Q: What does r2SCAN with HSE06 band edges give for a Cu substitutional on Zn in cubic ZnSe (growth conditions giving the lowest defect formation energy) (remark: further charges may be stable)?
A: The formation energy with Fermi level at valence band top (charge 0) is 0.25 eV and the formation energy with Fermi level at valence band top (charge -1) is 1.37 eV.

Task: estimate the PET-OMAD-S (machine-learned potential) result for Sc2PdAg [#123].
Answer: shear modulus (Hill average) 34.82 GPa, Young's modulus (Hill average) 93.32 GPa, elastic constant C11 127.6 GPa, elastic constant C12 82.16 GPa, elastic constant C13 83.70 GPa and elastic constant C33 121.6 GPa

Task: estimate the DFT (r2SCAN) result for Al6As5Sb [R3].
Answer: lattice constant a 7.036 Å and lattice constant c 20.06 Å

Task: estimate the DFT (r2SCAN) result for YMgAuGa [#216].
Answer: states at Fermi level with spin-orbit coupling 0.30 per eV per atom

Q: What does DFT (r2SCAN) give for BaPd2InSn [#129]?
A: The resistivity times mean free path along worst axis is 27.3 ×10⁻¹⁶ Ω m².

Task: estimate the DFT-PBEsol result for Mg4Au3Ga [P4/mmm].
Answer: volume 17.6 Å³/atom

Q: What does DFT (r2SCAN) give for SrAu2Zn [R-3m]?
A: The states at the Fermi level per eV per atom of its element (Sr 4d) is 0.39, the states at the Fermi level per eV per atom of its element (Au 5d) is 0.046 and the states at the Fermi level per eV per atom of its element (Zn 3d) is 0.005.

Q: What does DFT-PBEsol give for CaMg2AsP [#164] (superlattice with 2/2 periodicity)?
A: The volume is 22.0 Å³/atom.

Task: estimate the MACE-MPA-0 (machine-learned potential) result for Ge2Si7C [#44].
Answer: elastic Debye temperature 466.5 K

Q: What does DFT (r2SCAN) give for VAgAu6 [P4/mmm]?
A: The sizes of spin moments (with spin-orbit coupling, V) is 2.61 μB.

Task: estimate the DFT (r2SCAN) result for warwickite MgGaO(BO3).
Answer: bulk modulus 164 GPa

Task: estimate the hybrid DFT (HSE06) result for BaTi8O16 [C2/c].
Answer: sizes of the largest moments within atomic spheres (Ti) 0.58 μB